First-principles data

formula  symmetry  system  theory  V/N [A^3/atom]
InGaSeTe  #156  under biaxial strain of -1% in the (0001) plane  r2SCAN+D4+SOC  29.9
Ba3Al2Si3  #63  -  r2SCAN  28.3
CeNiC2  Amm2  -  BLYP  13.9
TiFe2Al  #225  -  PET-OMat-S (machine-learned potential)  12.3
AcReH9  #194  -  r2SCAN  9.1
LaHfRh2  #123  -  vdW-DF-cx  19.4
Pt2SnSi2  #194  -  r2SCAN  17.6
LaCrFeP2  I-4m2  -  r2SCAN  16.9